DFT results

monoclinic Ti3Cr3S in Cm, monoclinic
functional: PET-OMat-S (machine-learned potential)
conventional cell volume (Z = 2): 196.7 Å³

IrCo2 in C2/c
functional: PET-OMat-S (machine-learned potential)
cell volume V (Z = 4): 145.4 Å³

monoclinic IrSi in P21/c, monoclinic
functional: hybrid DFT (HSE06)
unit cell volume (Z = 4): 108.7 Å³
volume per atom: 13.58 Å³

rhombohedral Li2GdPt2As2 in R-3m, rhombohedral
functional: DFT (r2SCAN)
cell volume (hexagonal axes, 21 atoms): 381.6 Å³
volume per atom: 18.17 Å³